Calculated properties

[HSE06 fit to orders] Li3Ni5O10 (space group P1), transition: Néel: paramagnetic Curie temperature θ_p by energy-mapping analysis with HSE06 = -8 K